First-principles data

Pr3UO6Cl3 [P63/m], neutral Pr vacancy, Pr-rich
functional: DFT (r2SCAN)
ΔE_f without atomic relaxation: 14.17 eV

Ca2MoO5 [No. 1]
functional: hybrid DFT (HSE06)
volume: 14 Å³/atom

Rb2HgB9Se9 [No. 2]
functional: DFT (r2SCAN)
Bader volume averaged over Rb sites: 31.6 Å^3
Bader volume averaged over Hg sites: 29.1 Å^3
Bader volume averaged over B sites: 7.4 Å^3
Bader volume averaged over Se sites: 37.6 Å^3

Ga5As3Sb2 [No. 44]
functional: HISS+SOC
theoretical band gap: 0.9 eV
expt.: GaAs0.6Sb0.4 (alloy, F-43m): band gap = 0.95 eV (298 K, E0 transition; flash-evaporated films and bulk samples, optical measurement)

Heusler ScPd2Al [No. 225], spin-orbit: if heavy
functional: r2SCAN with the coupling to phonons
Sommerfeld coefficient γ (r2SCAN, SOC-corrected where applicable): 6.64 mJ/(mol K²)

TcIrSi3 [No. 116]
functional: hybrid DFT (HSE06)
theoretical lowest direct bandgap: 1.56 eV

C2H3Cl3 [No. 62]
functional: r2SCAN+rVV10
E_hull: 167 meV atom⁻¹
cohesive energy: 3.60 eV/atom
ρ_calc: 1.79 g/cc

BaSrGaAl [No. 38]
functional: DFT (r2SCAN)
aluminum electric field gradient (V_zz): -1.35 ×10²¹ V/m²
EFG asymmetry parameter η at the Al site: 0.19
magnitude of e²qQ/h at the Al site: 4.77 MHz
frequency of the uppermost Al NQR line: 1.42 MHz

Sc2MgGa2 [No. 127]
functional: DFT (r2SCAN)
electron-phonon interaction constant λ_el-ph: 0.41
percentage of the electron-phonon coupling constant λ from the three lowest branches: 16 %
T_c: 0.38 K
anisotropic superconducting transition temperature: 0.45 K
T_c^McMillan: 0.44 K
critical temperature T_c estimated with the Allen–Dynes equation: 0.45 K

Sr2InMoO6 [No. 14]
functional: r2SCAN+U shifted to the HSE06 gap
theoretical absorption edge offset above E_g: 0.26 eV
absorption threshold for vertical transitions at α = 10 μm⁻¹: 3.94 eV
linear absorption coefficient (direct transitions, 589 nm): 4.8 per μm
η_max of an ideal 0.5 μm thick solar cell (direct transitions only): 12.8 %

Ba2RhAs [No. 38]
functional: r2SCAN+rVV10
mean net atomic charge of Ba from Bader analysis: 1.14 e
mean net atomic charge of Rh from Bader analysis: -1.04 e
mean net atomic charge of As from Bader analysis: -1.24 e

NbPd2Cu [No. 139]
functional: DFT (r2SCAN)
ε_2^inter(0.5 eV): 43
ε_2^inter(0.75 eV): 42
ε_2^inter(1 eV): 32
ε_2^inter(1.25 eV): 26
ε_2^inter(1.5 eV): 24
ε_2^inter(2 eV): 27

Na10CaSn12 [No. 217]
functional: DFT (r2SCAN)
G: 12.4 GPa
Young modulus: 31.6 GPa
transverse contraction ratio: 0.28
ρ_calc: 3.99 g/cc
bulk modulus B: 23.5 GPa
Ranganathan–Ostoja-Starzewski anisotropy index: 0.64

IrIn5 [No. 140]
functional: PET-OMat-S (machine-learned potential)
single-crystal elastic constant C44: 24.12 GPa
ν_VRH: 0.303
polycrystalline longitudinal elastic wave velocity v_l: 3.385 km/s
transverse wave speed c_T in a polycrystalline solid: 1.798 km/s
Debye temperature derived from elastic moduli: 209.7 K

CaCoS2O8 [No. 12], neutral H interstitial (H_i), 36-atom simulation cell
functional: vdW-DF2
net spin magnetic moment per cell: 8 μB
largest local magnetic moment (spin contribution): 2.438 μB

Rb2VCl4 [No. 139]
functional: r2SCAN+U+rVV10
spacing between the uppermost valence band and the next one of like spin: 0.00 eV

SrLa4Cr5O15 [No. 12]
functional: r2SCAN+U
Fermi-level DOS projected onto Sr 4d orbitals (per eV per Sr atom): 0.050
Fermi-level DOS projected onto La 5d orbitals (per eV per La atom): 0.078
Fermi-level DOS projected onto La 4f orbitals (per eV per La atom): 0.037
Fermi-level DOS projected onto Cr 3d orbitals (per eV per Cr atom): 1.43
Fermi-level DOS projected onto O 2p orbitals (per eV per O atom): 0.31

YbPd [No. 62]
functional: DFT (r2SCAN)
palladium electric field gradient (V_zz): 4.66 ×10²¹ V/m²
EFG asymmetry parameter η at the Pd site: 0.28
magnitude of e²qQ/h at the Pd site: 74.4 MHz
frequency of the uppermost Pd NQR line: 22.0 MHz

NaGeSbO5 [No. 15], 600 K
functional: DFT (r2SCAN)
κ_L along a in a single 100 nm grain: 1.8 W/mK
intragrain lattice thermal conductivity along b for a grain size of 100 nm: 1.6 W/mK
intragrain lattice thermal conductivity along c for a grain size of 100 nm: 1.9 W/mK

Ba2Sr2CaTi5O15 [Pm]
functional: r2SCAN with spin–orbit coupling
valence-band spin splitting: 0.00 meV
spin splitting of the conduction band: 0.00 meV

Hf3Fe [No. 71]
functional: DFT (r2SCAN)
iron electric field gradient (V_zz): 1.79 ×10²¹ V/m²
EFG asymmetry parameter η at the Fe site: 0.79

SrIr2B2 [Fddd], holes
functional: r2SCAN with spin–orbit coupling
remark: The undoped crystal's own electrons and holes change the coefficient by 10 μV/K or more up to 10²¹ per cm³ at 300 K, up to 10²¹ at 600 K and up to 10²¹ at 900 K, and the second set's often at heavier doping and lower temperature too. Those values hang on the overlap, and on giving electrons and holes the same relaxation time. r2SCAN can close a real gap. HSE06 gives these bands no gap
(S²σ/τ)_max at T = 300 K: 5.3 ×10¹⁰ W/(m K² s)
(S²σ/τ)_max at T = 600 K: 14 ×10¹⁰ W/(m K² s)
(S²σ/τ)_max at T = 900 K: 20 ×10¹⁰ W/(m K² s)

Bi2WO6 [No. 41], P = 8 GPa
functional: DFT (r2SCAN)
wavenumber of the lowest-lying optical phonon at the Brillouin zone centre (negative if imaginary): -112.7 cm⁻¹
one-third of the trace of the high-frequency dielectric tensor: 6.090
static refractive index n(0) averaged over directions: 2.468

AgAu4Zn4 [I4/m]
functional: DFT (r2SCAN)
mean net atomic charge of Ag from Bader analysis: 0.12 e
mean net atomic charge of Au from Bader analysis: -0.47 e
mean net atomic charge of Zn from Bader analysis: 0.44 e